DFT results

## GdAgIn [P-62m]
DFT-r2SCAN results
magnetic moment: 7.35 μB per formula unit

## TmRh6P4 [P-6]
DFT-r2SCAN results
remark: 4f moments left out
magnetic moment: 0.00 μB per formula unit

## KNa2BO3 [Pmmn]
DFT-r2SCAN results
magnetic moment: 0.00 μB per formula unit

## Rb$_2$CuCoF$_6$ [C2/m, No. 12]
PBE+U results
remark: another spin order may be lower
magnetic moment: 4.0 μB per formula unit

## VPd5 [Cmmm]
HISS results
remark: other calculations of this phase find no net moment
magnetic moment: 1.72 μB per formula unit

## La$_3$Pd$_3$Au$_2$ [P-62m, No. 189]
DFT-r2SCAN results
magnetic moment: 0.00 μB per formula unit

## Sr5Si3 [I4/mcm]
DFT-r2SCAN results
magnetic moment: 0.19 μB per formula unit

## Ti2TaN3 [P63/mmc]
DFT-r2SCAN results
magnetic moment: 0.00 μB per formula unit

## CaPb$_4$Te$_5$ [C2/m, No. 12]
r²SCAN+rVV10 results
magnetic moment: 0.00 μB per formula unit

## Th$_2$CoAu$_3$ [P-6m2, No. 187]
r²SCAN+rVV10 results
remark: another spin order may be lower
magnetic moment: 1.40 μB per formula unit

## CoPt$_2$Ni$_4$ [R3m, No. 160]
BEEF-vdW results
remark: another spin order may be lower
magnetic moment: 4.86 μB per formula unit

## NiCo$_3$ [Pm-3m, No. 221]
DFT-PBEsol results
magnetic moment: 5.55 μB per formula unit

## cubic gadolinium oxide
optB86b-vdW results
magnetic moment: 0.00 μB per formula unit

## Pb$_2$CrUO$_6$ [C2/m, No. 12]
r²SCAN+U results
magnetic moment: 0.00 μB per formula unit

## Zn$_2$SeS [Pna2$_1$, No. 33]
r²SCAN+rVV10 results
magnetic moment: 0.00 μB per formula unit

## NiCr$_2$TiSe$_6$ [R3, No. 146]
MS0 results
remark: another spin order may be lower
magnetic moment: 4.0 μB per formula unit

## LiTl(CO$_3$)$_2$ [R-3, No. 148]
DFT-r2SCAN results
magnetic moment: 0.00 μB per formula unit

## C$_4$H$_8$CuN$_2$O$_4$ [P2$_1$/c, No. 14]
rVV10 results
magnetic moment: 1.00 μB per formula unit

## Li$_2$MnOSe [P4/mbm, No. 127]
DFT-r2SCAN results
magnetic moment: 0.00 μB per formula unit

## NiAuSn$_2$ [P-3m1, No. 164]
DFT-r2SCAN results
magnetic moment: 0.00 μB per formula unit

## Fe$_2$(PO$_4$)F$_3$ [Ima2, No. 46]
DFT-PBE results
magnetic moment: 0.00 μB per formula unit

## basic lead chromate [C2/m, No. 12]
r²SCAN+rVV10 results
magnetic moment: 0.00 μB per formula unit

## CdGa$_7$Al$_8$Sb$_{16}$ [P1, No. 1]
DFT-PBEsol results
magnetic moment: 0.00 μB per formula unit

## HgGa$_2$Se$_3$ [P2$_1$/m, No. 11]
DFT-r2SCAN results
magnetic moment: 0.00 μB per formula unit

## KSrMn$_2$Br$_8$ [P-3, No. 147]
r²SCAN+U+rVV10 results
magnetic moment: 9.0 μB per formula unit

## SrNb2O6 [Amm2]
DFT-r2SCAN results
magnetic moment: 0.00 μB per formula unit

## CsU$_2$O$_6$ [Imma, No. 74]
r²SCAN+U results
magnetic moment: 0.00 μB per formula unit

## TaTc [Pm-3m, No. 221]
DFT-r2SCAN results
magnetic moment: 0.00 μB per formula unit

## Ba2CoB2O6 [R-3m]
optB88-vdW results
remark: another spin order may be lower
magnetic moment: 3.00 μB per formula unit

## Mo2TcSe [P4/nmm]
DFT-r2SCAN results
magnetic moment: 0.00 μB per formula unit

## Mg$_4$NiMn$_3$O$_8$ [R-3m, No. 166]
r²SCAN+U results
magnetic moment: 0.00 μB per formula unit

## Sc$_5$P$_2$ [P-1, No. 2]
DFT-r2SCAN results
magnetic moment: 0.00 μB per formula unit